Simulation summary

- AlNb0.1Ta0.9O4 [C2/m], substitutionally disordered alloy: HSE06 hybrid DFT computed VBM–CBM gap 5.46 eV